First-principles data

Calculations on CaNiRuB2 [C2/c] with r2SCAN meta-GGA yield a volume of the conventional unit cell (20 atoms) of 268.0 Å³.
Calculations on AgHg6F12 [#148] with r2SCAN meta-GGA yield a volume of the conventional unit cell (hexagonal axes) of 904.6 Å³ and a number of formula units Z of 3.
With r2SCAN+rVV10, we obtain for SiCl2 [#15] a volume of the conventional unit cell (Z = 24) of 2084 Å³.
Calculations on EuPO4 [#14] with r2SCAN+D4 yield a volume of the conventional unit cell (Z = 4) of 282.5 Å³ and a volume per atom of 11.77 Å³.
With GGA-PBEsol, we obtain for WSi2 [#123] a volume of the conventional unit cell (3 atoms) of 47.09 Å³.
Calculations on Ni4Pt5 [C2/m] with r2SCAN meta-GGA yield a volume of the conventional unit cell (18 atoms) of 241.9 Å³.
Calculations on Ni2In3 [#164] with PET-OMat-S (machine-learned potential) yield a volume of the conventional unit cell (5 atoms) of 90.91 Å³.
With GGA-PBEsol, we obtain for PtPdSi [#129] a volume of the conventional unit cell of 88.68 Å³ and a number of formula units Z of 2.
With r2SCAN meta-GGA, we obtain for ZnGaAsS [#160] a volume of the conventional unit cell (hexagonal axes) of 255.2 Å³ and a number of atoms in the cell of 12.
Calculations on InPt5Pd2 [#139] with r2SCAN meta-GGA yield a volume of the conventional unit cell (Z = 2) of 250.0 Å³.
Calculations on Co3Al [#71] with BLYP yield a volume of the conventional unit cell (8 atoms) of 95.80 Å³.
With HSE06 hybrid DFT, we obtain for AgBiSF2 [#63] a volume of the conventional unit cell (20 atoms) of 405.8 Å³ and a volume per atom of 20.29 Å³.